Computed values

## Ta₂O₃(SO₃)₂ in P2₁/c
DFT (r2SCAN) results
V/N: 14.0 Å³ per atom

## YGa₅Al in P4/mmm
DFT (r2SCAN) results
V/N: 19.4 Å³ per atom

## Ti3Re2AuHg in P4/mmm
DFT (r2SCAN) results
V/N: 16.3 Å³ per atom

## LiMg₃Hf₄Co₆ in Pm
DFT (PBEsol) results
V/N: 15.4 Å³ per atom